Ba3Ag4Au2 (C2/m)
functional: r2SCAN
elastic constant C<sub>44</sub>: 17.8 GPa
elastic constant C<sub>55</sub>: 17.0 GPa
elastic constant C<sub>66</sub>: 18.0 GPa
elastic constant C<sub>15</sub>: -8.3 GPa
elastic constant C<sub>25</sub>: -9.9 GPa
elastic constant C<sub>35</sub>: -8.5 GPa

Bi<sub>2</sub>O<sub>6</sub>RhSc (P2<sub>1</sub>/c)
functional: r2SCAN
elastic constant C<sub>44</sub>: 77.3 GPa
elastic constant C<sub>55</sub>: 61.8 GPa
elastic constant C<sub>66</sub>: 86.2 GPa
elastic constant C<sub>15</sub>: -6.4 GPa
elastic constant C<sub>25</sub>: -5.1 GPa
elastic constant C<sub>35</sub>: 10.2 GPa